DFT results

Ba6Y2W3O18 (R-3m), electrons | r2SCAN + spin-orbit coupling | maximum S²σ/τ at 300 K: 18 ×10¹⁰ W/(m K² s) | maximum S²σ/τ at 600 K: 21 ×10¹⁰ W/(m K² s) | maximum S²σ/τ at 900 K: 21 ×10¹⁰ W/(m K² s)